Computed values

Crystal & Symmetry & Functional & Result & measured \\
\hline
TiMn2As4 & C2/m & r2SCAN meta-GGA & energy above hull 99 meV/atom; cohesive energy 3.70 eV/atom; states at Fermi level 0.42 per eV per atom; unenhanced Sommerfeld coefficient 6.86 mJ/(mol K²); density 5.85 g/cm³ & - \\
ZnGa12Al6 & R-3 & r2SCAN meta-GGA & energy above hull 95 meV/atom; cohesive energy 2.91 eV/atom; states at Fermi level 0.39 per eV per atom; unenhanced Sommerfeld coefficient 17.3 mJ/(mol K²); density 5.03 g/cm³ & - \\
Ba5Au2 & C2/c & r2SCAN meta-GGA & energy above hull 9 meV/atom; cohesive energy 2.91 eV/atom; states at Fermi level 1.03 per eV per atom; unenhanced Sommerfeld coefficient 17.01 mJ/(mol K²); density 5.63 g/cm³; formation energy with spin-orbit coupling -0.483 eV/atom & - \\
Rh4Ir4Pt & I4/mmm & r2SCAN meta-GGA & energy above hull 31 meV/atom; cohesive energy 6.22 eV/atom; states at Fermi level 1.15 per eV per atom; unenhanced Sommerfeld coefficient 24.39 mJ/(mol K²); density 18.01 g/cm³; formation energy with spin-orbit coupling -0.017 eV/atom & - \\
AgZnTe2 & I-42d & r2SCAN+rVV10 & energy above hull 112 meV/atom; cohesive energy 2.65 eV/atom; states at Fermi level 0.70 per eV per atom; unenhanced Sommerfeld coefficient 6.60 mJ/(mol K²); density 6.09 g/cm³; formation energy with spin-orbit coupling -0.191 eV/atom & - \\
MgTiCoPt & F-43m & r2SCAN meta-GGA & energy above hull 37 meV/atom; cohesive energy 4.82 eV/atom; states at Fermi level 0.33 per eV per atom; unenhanced Sommerfeld coefficient 3.12 mJ/(mol K²); density 9.30 g/cm³; formation energy with spin-orbit coupling -0.618 eV/atom & - \\
Sc3HfZr4N8 & R-3m & r2SCAN meta-GGA & energy above hull 10 meV/atom; cohesive energy 7.03 eV/atom; states at Fermi level 0.24 per eV per atom; unenhanced Sommerfeld coefficient 8.8 mJ/(mol K²); density 7.00 g/cm³; formation energy with spin-orbit coupling -2.061 eV/atom & - \\
bcc Sn & Im-3m & r2SCAN meta-GGA & energy above hull 246 meV/atom; cohesive energy 3.01 eV/atom; states at Fermi level 0.55 per eV per atom; unenhanced Sommerfeld coefficient 1.30 mJ/(mol K²); density 7.35 g/cm³; formation energy with spin-orbit coupling 0.251 eV/atom & Sn (I41/amd): Sommerfeld coefficient = 1.84 mJ/(mol K²) (low-temperature linear term, rough value); Sn (grey, Fd-3m): formation enthalpy = -2.09 kJ/mol (298 K, relative to white Sn); Sn (white tin (β, body-centred tetragonal), I41/amd): density = 7.3 g/cm³; Sn (white tin, I41/amd): cohesive energy = 3.13 eV per atom (heat of sublimation) \\